Computed values

With r2SCAN+U, we obtain for orthorhombic YMnO3 a ρ of 5.60 g/cm^3. Experiment gives YMnO3 (hexagonal, P63cm) a density of 5.14 g/cm³ (single crystal).
Calculations on SrSi2O2N2 (Cmc21) with r2SCAN yield a ρ of 3.91 g/cm^3, a formation energy ΔEcp relative to the most competing phases of 25 meV per atom and an atomisation energy per atom of 6.03 eV atom⁻¹. Experimentally, SrSi2O2N2 (P1) has a density of 3.77 g/cm³ (Eu2+-activated phosphor).
With r2SCAN+rVV10, we obtain for rock-salt SnSe (Fm-3m) a ρ of 6.13 g/cm^3, an atomisation energy per atom of 3.52 eV atom⁻¹ and a total DOS at the Fermi energy of 0.013 per eV per atom. When SnSe (Pnma) is measured, the cohesive energy is 619 kJ/mol (heats of formation). When SnSe (orthorhombic distorted rock salt, Pnma) is measured, the density is 6.18 g/cm³ (300 K).
Calculations on TbRh2In (Fm-3m) with r2SCAN yield a ρ of 11.05 g/cm^3, a formation energy ΔEcp relative to the most competing phases of -50 meV per atom and a total DOS at the Fermi energy of 0.24 per eV per atom.
Calculations on SnP2Se6 (P-31c) with r2SCAN+rVV10 yield a ρ of 4.62 g/cm^3, a formation energy ΔEcp relative to the most competing phases of -47 meV per atom and an atomisation energy per atom of 3.21 eV atom⁻¹.
With r2SCAN, we obtain for LiPd2Al (Fm-3m) a ρ of 7.66 g/cm^3, an atomisation energy per atom of 4.15 eV atom⁻¹ and a total DOS at the Fermi energy of 0.42 per eV per atom.
With optB86b-vdW, we obtain for SnO (Pca21) a ρ of 5.82 g/cm^3 and a formation energy ΔEcp relative to the most competing phases of 22 meV per atom. Measurements on SnO (tP4, P4/nmm) find a density of 6.45 g/cm³.
Calculations on CoBO3 (P6322) (spin-restricted) with r2SCAN+U yield a ρ of 4.90 g/cm^3.
Calculations on V4C3 (C2/c) with r2SCAN yield a ρ of 5.70 g/cm^3, a formation energy ΔEcp relative to the most competing phases of 6 meV per atom, an atomisation energy per atom of 6.57 eV atom⁻¹ and a total DOS at the Fermi energy of 0.55 per eV per atom.
Calculations on Lu2PtO4 (Cmce) with r2SCAN yield a ρ of 11.41 g/cm^3, a formation energy ΔEcp relative to the most competing phases of 74 meV per atom and an atomisation energy per atom of 6.54 eV atom⁻¹.
With r2SCAN+rVV10, we obtain for Sc2Ru6C (Fm-3m) a ρ of 9.46 g/cm^3, a formation energy ΔEcp relative to the most competing phases of 103 meV per atom, an atomisation energy per atom of 6.43 eV atom⁻¹ and a total DOS at the Fermi energy of 1.35 per eV per atom.
Calculations on As8P8Te4 (P21/c) with r2SCAN yield a ρ of 3.89 g/cm^3 and an atomisation energy per atom of 2.93 eV atom⁻¹.
Calculations on MnSnN2 (I-42d) with r2SCAN yield a ρ of 5.99 g/cm^3, a formation energy ΔEcp relative to the most competing phases of 126 meV per atom and an atomisation energy per atom of 4.19 eV atom⁻¹.
Calculations on BaMg2P2 (Pnma) with r2SCAN yield a ρ of 3.38 g/cm^3, a formation energy ΔEcp relative to the most competing phases of 30 meV per atom and an atomisation energy per atom of 3.55 eV atom⁻¹.
With r2SCAN+rVV10, we obtain for Fr2SnBi2 (Ibam) a ρ of 6.48 g/cm^3 and a formation energy ΔEcp relative to the most competing phases of 2 meV per atom.
Calculations on ZrTiGa (P4/nmm) with r2SCAN yield a ρ of 6.18 g/cm^3, a formation energy ΔEcp relative to the most competing phases of -10 meV per atom, an atomisation energy per atom of 4.94 eV atom⁻¹ and a total DOS at the Fermi energy of 0.66 per eV per atom.
With r2SCAN+rVV10, we obtain for NaIO2F2 (P2/c) a ρ of 3.87 g/cm^3, a formation energy ΔEcp relative to the most competing phases of 42 meV per atom and an atomisation energy per atom of 3.18 eV atom⁻¹.
With r2SCAN, we obtain for Ba4IrPt3 (P-3m1) a ρ of 9.10 g/cm^3, a formation energy ΔEcp relative to the most competing phases of 67 meV per atom, an atomisation energy per atom of 4.72 eV atom⁻¹ and a total DOS at the Fermi energy of 0.42 per eV per atom.
Calculations on Cs2KAgF6 (Fm-3m) with r2SCAN+rVV10 yield a ρ of 4.60 g/cm^3 and an atomisation energy per atom of 3.51 eV atom⁻¹.
Calculations on CuBO2 (R-3m) with r2SCAN yield a ρ of 5.88 g/cm^3, a formation energy ΔEcp relative to the most competing phases of 710 meV per atom and an atomisation energy per atom of 5.06 eV atom⁻¹.
Calculations on NbO2(OCN) (Pc) with rev-vdW-DF2 yield a ρ of 3.07 g/cm^3.
Calculations on MnFe2S4 (R3m) with r2SCAN+rVV10 yield a ρ of 3.95 g/cm^3, a formation energy ΔEcp relative to the most competing phases of 43 meV per atom, an atomisation energy per atom of 4.34 eV atom⁻¹ and a total DOS at the Fermi energy of 0.56 per eV per atom.
Calculations on Th7P8 (Fm-3m) with r2SCAN yield a ρ of 7.68 g/cm^3, a formation energy ΔEcp relative to the most competing phases of 108 meV per atom, an atomisation energy per atom of 6.16 eV atom⁻¹ and a total DOS at the Fermi energy of 0.35 per eV per atom.
With r2SCAN, we obtain for Li2Ti2ON2 (R-3m) a ρ of 4.04 g/cm^3, an atomisation energy per atom of 5.20 eV atom⁻¹ and a total DOS at the Fermi energy of 0.243 per eV per atom.
Calculations on ScHf3Ni2 (Fmm2) with PBE yield a ρ of 10.63 g/cm^3, a formation energy ΔEcp relative to the most competing phases of 48 meV per atom, an atomisation energy per atom of 5.78 eV atom⁻¹ and a total DOS at the Fermi energy of 1.11 per eV per atom.
Calculations on TlBiSb2O8 (C2) with r2SCAN+rVV10 yield a ρ of 8.18 g/cm^3, a formation energy ΔEcp relative to the most competing phases of 78 meV per atom and an atomisation energy per atom of 4.15 eV atom⁻¹.
Calculations on NiFe2Cl8 (C2/m) with r2SCAN+U yield a ρ of 2.94 g/cm^3 and a formation energy ΔEcp relative to the most competing phases of 48 meV per atom.
Calculations on Li5BaZn4 (R-3m) with r2SCAN yield a ρ of 3.55 g/cm^3 and an atomisation energy per atom of 1.67 eV atom⁻¹.
With r2SCAN+rVV10, we obtain for LuYCl6 (C2) a ρ of 3.40 g/cm^3, a formation energy ΔEcp relative to the most competing phases of 10 meV per atom and an atomisation energy per atom of 4.75 eV atom⁻¹.
Calculations on Zn2Ti3O8 (R-3m) with r2SCAN yield a ρ of 4.61 g/cm^3, a formation energy ΔEcp relative to the most competing phases of 92 meV per atom and an atomisation energy per atom of 5.79 eV atom⁻¹. In experiments on ZnTi1.5O4 (alloy, spinel, Fd-3m), the density is 4.52 g/cm³ (X-ray density).
Calculations on MgHfPt2Sb2 (I-42d) with PBE yield a ρ of 10.65 g/cm^3, a formation energy ΔEcp relative to the most competing phases of -100 meV per atom, an atomisation energy per atom of 4.90 eV atom⁻¹ and a total DOS at the Fermi energy of 0.01 per eV per atom.
Calculations on NaLiTe (Pnma) with r2SCAN yield a ρ of 3.56 g/cm^3, a formation energy ΔEcp relative to the most competing phases of -15 meV per atom and an atomisation energy per atom of 2.82 eV atom⁻¹.